At the HSE06 level, rhombohedral NdAl3B4O12 (remark: 4f levels left out) shows a calculated band gap Eg of 7.13 eV. At the HSE06 level, In2Te (Cmcm) shows a calculated band gap Eg of 0.00 eV. According to PBEsol+DMFT, intermetallic Rh5Ni3 (I-4m2, No. 119) (fixed Co5Ni3 cell) has a calculated band gap Eg of 0.00 eV. According to r²SCAN+rVV10, C14H14Mn2NO8P (P-1) has a calculated band gap Eg of 2.50 eV. At the LAK level, ZrSnSe2Te2 (P3m1) shows a calculated band gap Eg of 0.00 eV. At the HSE06 level, the francium magnesium iodide FrMgI3 (P63/mmc, No. 194) shows a calculated band gap Eg of 4.03 eV. At the HSE06 level, Na2HfSnS4 (P2/m) shows a calculated band gap Eg of 0.47 eV. According to HSE06, the rubidium neptunium tin telluride Rb2NpSnTe4 (P2/m, No. 10) has a calculated band gap Eg of 0.56 eV. According to r²SCAN+rVV10, intermetallic Ti4CoHg3 (P4/mmm, No. 123) has a calculated band gap Eg of 0.00 eV. According to r2SCAN, the strontium scandium aluminum oxide Sr2ScAlO6 (Fm-3m, No. 225) (fixed Sr2TiAlO6 cell) has a calculated band gap Eg of 0.00 eV. According to HISS, Y2PtCu (Amm2) has a calculated band gap Eg of 0.00 eV. At the HSE06+D3 level, a freestanding sheet of indium bismuth sulfide InBiS (C2/m, No. 12) (number of layers: 3) shows a calculated band gap Eg of 1.42 eV. According to HSE06, KInBi3P (Pnma) (remark: without spin-orbit coupling) has a calculated band gap Eg of 0.25 eV. At the SCAN level, intermetallic Nb3Au2 (I4/mmm, No. 139) shows a calculated band gap Eg of 0.00 eV. At the HSE06 level, C4H6N4O8 (P-1) shows a calculated band gap Eg of 5.18 eV. At the SCAN0 level, Mg4SSe2Te (I-42m, No. 121) shows a calculated band gap Eg of 4.39 eV. At the DD-RSH-CAM with spin-orbit coupling level, ordered Mg0.75Zn0.25Te (I-42m, No. 121) shows a calculated band gap Eg of 3.34 eV. According to HSE06, a random alloy of Pb0.257Sr0.743Te (Fm-3m) has a calculated band gap Eg of 2.83 eV. According to HSE06, the cerium zirconium oxide Ce5Zr3O16 (C222, No. 21) has a calculated band gap Eg of 3.57 eV. At the GLLB-SC level, Al2PAs (P-4m2) (-1.2% uniaxial strain along [001]) shows a calculated band gap Eg of 2.28 eV. At the HSE06+D3(BJ) level, Te2Se (R3m, No. 160) (-3% (0001) biaxial strain) shows a calculated band gap Eg of 0.74 eV. At the HSE06 level, the lead sulfide PbS2 (I4/mcm, No. 140) shows a calculated band gap Eg of 0.51 eV. According to HSE06, the strontium cerium oxide Sr2CeO4 (Pbca, No. 61) has a calculated band gap Eg of 4.23 eV. According to HSE06, C23H28N2O5 (C2, No. 5) has a calculated band gap Eg of 4.81 eV. According to DD-r²SCANH, the rubidium yttrium scandium selenide Rb2YScSe4 (P2/m, No. 10) (under uniaxial strain of +2.4% in the [001] direction) has a calculated band gap Eg of 3.07 eV. At the HSE06 level, VFr2Se2S (C2/m, No. 12) shows a calculated band gap Eg of 2.09 eV. According to HSE06, C6H8Cl2N2Ni (P2/c, No. 13) has a calculated band gap Eg of 3.70 eV. At the r²SCANh level, LuY3S4Te2 (P-1, No. 2) (P-1-type order, 43% pairs of dissimilar atoms) shows a calculated band gap Eg of 2.69 eV. At the DD-RSH-CAM level, antifluorite Li2O (under uniaxial strain of -1% in the [001] direction) (remark: doubtful: differences from other cells or methods may come from unequal k-meshes, smearings or other settings) shows a calculated band gap Eg of 8.86 eV. Experiment gives unstrained Li2O (Fm-3m) a band gap of 8.0 eV (single crystal). At the BEEF-vdW level, intermetallic TaNi4Ga (F-43m, No. 216) shows a calculated band gap Eg of 0.00 eV. According to HSE06, intermetallic MgZnLa2Al2 (Immm, No. 71) has a calculated band gap Eg of 0.00 eV. According to sX-LDA, Al2GaPAs2 (Imm2, No. 44) has a calculated band gap Eg of 1.80 eV.